HSE06 run on MoCoRh5Al [Pmmm] finished: unit-cell volume = 105.5 Å³, number of formula units Z = 1